Calculated properties

DFT-PBEsol run on MoCr3B4 [#38], neutral vacant chromium site (site 1 of 2), cell size N_atoms = 24 finished: mean outward shift of the defect site's first shell of neighbours = -0.028 Å, largest shift of a host atom = 0.057 Å
DFT-r2SCAN run on TaFeGe [#62] finished: bulk modulus = 185 GPa
PBEsol, at 300 K with vibrations run on Tb2CdTl3 [#156] finished: volume at 300 K with vibrations by PBEsol = 25.74 Å³ per atom
DFT-PBE run on Li2AlZn [#216], SL with (m, n) = (1, 1) finished: formation energy = -0.23 eV/atom
DFT-PBE run on VCoP [#62] finished: largest atomic moment = 0.34 μB, magnetisation = 0.00 T, size of the spin polarisation at Fermi level = 0.0 %, lead of parallel spins over the best other order = -2 meV per magnetic atom
VASP (PBE) run on As in Si(001) at −1% strain under Sb at Δμ = −0.4 eV finished: surface energy = 0.736 J/m², clearing potential = -0.877 eV, distance to a phase boundary = 0.48 eV, segregation energy = -1.12 eV
DFT-PBEsol run on NaZn2Al2 [I4/mmm] finished: lowest optical phonon at the zone centre (negative if imaginary) = 102.1 cm⁻¹
DFT (LDA) run on B2NP [#115] finished: volume = 8.5 Å³/atom
r2SCAN+rVV10 run on RbBaSrPt [#156] finished: density = 4.14 g/cm³, energy above competing phases = 49 meV/atom, cohesive energy = 3.24 eV/atom, states at Fermi level = 0.51 per eV per atom
DFT-PBE run on Cd3HgZn2Te6 [P3m1], at 4.5 GPa finished: hole mass (harmonic mean over directions) = 0.172 m_e
HSEsol run on LiBiSe2 [#164] finished: calculated band gap = 1.51 eV
r2SCAN+rVV10 run on YBF [Cmcm] finished: density = 5.02 g/cm³, energy above competing phases = 66 meV/atom, cohesive energy = 6.12 eV/atom, states at Fermi level = 0.28 per eV per atom